Sr3YMg4 [#123], (101) surface, terminated by a half-occupied layer of Y, with Mg beneath by r²SCAN => surface formation energy 0.71 J m-2
Ca5Ga2As6 [Pbam], (110) surface, another cut by r2SCAN+rVV10 (remark: may be polar) => surface formation energy 0.92 J m-2
WMoO6 [#2], (100) surface by r2SCAN+U (remark: perhaps lowered by a distortion) => surface formation energy 0.52 J m-2
CrB-type SrGe, (001) surface, terminated by a half-occupied layer of SrGe, with SrGe beneath by r²SCAN => surface formation energy 0.68 J m-2
BiBO3 [#14], (001) surface, 7.9 Å film by GGA-PBEsol => surface formation energy 0.51 J m-2
Mn3SnB [Pm-3m], (100) surface by r²SCAN => surface formation energy 1.28 J m-2
ScHf6N8 [#225], (100) surface by r²SCAN => surface formation energy 1.61 J m-2
Al4C2SeS [#82], (112) surface by r²SCAN (remark: may be polar) => surface formation energy 2.01 J m-2
MgCd3S4 [#215], (210) surface by r2SCAN+rVV10 => surface formation energy 0.76 J m-2
TiNi8 [#139], (110) surface, 15.8 Å film by MEAM (force field) => surface formation energy 1.79 J m-2
NiV2O6 [#2], (100) surface by r2SCAN+U => surface formation energy 0.72 J m-2
Ti3Co4Be7Si [#225], (210) surface, no spin by r²SCAN => surface formation energy 2.72 J m-2
Mo5B6 [Cmmm], (101) surface by r²SCAN => surface formation energy 2.40 J m-2
spinel ZnGa2O4 [#227], (310) surface by r²SCAN (remark: may be polar) => surface formation energy 1.60 J m-2
NaCl-type VH, (100) surface by r²SCAN => surface formation energy 1.78 J m-2
SbAsSe3 [P31], (0001) surface by r2SCAN+rVV10 => surface formation energy 0.27 J m-2